Within r2SCAN meta-GGA, a single manganese impurity atom in hexagonal MgB$_2$ is found to have a Mg-site substitutional solution enthalpy of Mn of -0.49 eV, a ΔH$_{sol}$(Mn on Mg site) at saturation of 0.51 eV, a volume change per Mn atom substituting for Mg of -4.7 Å^3 and a Mn_Mg–vacancy binding energy of -0.09 eV.